C8H18N10S2 (P-1) was studied in r2SCAN+rVV10, where its electron density of states mass equals 6.3 m_e, its effective density of conduction states at 300 K equals 4e+20 per cm³, its distance to the next conduction band equals 2.22 eV, its hole mass equals 19 m_e, its hole density of states mass equals 12 m_e and its effective density of valence states at 300 K equals 9.9e+20 per cm³. Na₂CuZnF₆ (P2₁/c, #14) was studied in r2SCAN+U, where its quadrupole coupling size (Cu) equals 154 MHz, its highest NQR line (Cu) equals 77.5 MHz, its field gradient Vzz (Zn) equals 3.59 ×10²¹ V/m², its field gradient's asymmetry (Zn) equals 0.59, its quadrupole coupling size (Zn) equals 10.6 MHz and its highest NQR line (Zn) equals 3.00 MHz. Within r2SCAN+rVV10, C₄H₁₂FeN₁₀S₄ (P1̄, #2) is found to have an energy above hull of 222 meV/atom, a cohesive energy of 4.06 eV/atom and a density of 1.94 g/cm³. Hf₃Ru₄Ge (Pmmm, #47) was studied in r2SCAN, where its electrons per atom (filled shells, Ge 4p) equals 2.8 and its band centre from the Fermi level (filled shells, Ge 4p) equals -4.54 eV. Within r2SCAN, a (0 0 1)-oriented surface of YIrO₅ (C2/c, #15) (terminated by a half layer of YO, with O beneath) is found to have a tensile surface stress averaged over directions of 0.9 N/m. BaLa₂Zn₃ (P4/mmm, #123) was studied in r2SCAN+SOC (remark: doubtful: it includes the strain energy of another functional's geometry), where its formation energy equals -0.3 eV per atom. Within r2SCAN, FePd (Pmma) is found to have a bulk modulus of 173 GPa. I4/mmm Sr2TiO4(001) on P4/nmm LaSF(001) was studied in r2SCAN+rVV10, where its work of separation equals 1.01 J/m², its shortest distance across equals 2.77 Å and its interface dipole equals -2.71 eV. Within r2SCAN, Mo₄AlGeC₂ (P6̄m2, #187) is found to have a lattice constant a of 3.075 Å and a lattice constant c of 12.99 Å. Within r2SCAN+rVV10, C16H13ClO2 (P1) is found to have a formation energy of -0.1 eV per atom. Y₃Rh₂Pd (P4/mmm, #123) was studied in r2SCAN, where its bulk modulus equals 109 GPa. ordered Ba₀.₈Ca₀.₂F₂ (I4/m, #87) was studied in r2SCAN, where its energy above hull equals 31 meV/atom, its cohesive energy equals 5.43 eV/atom and its density equals 4.68 g/cm³.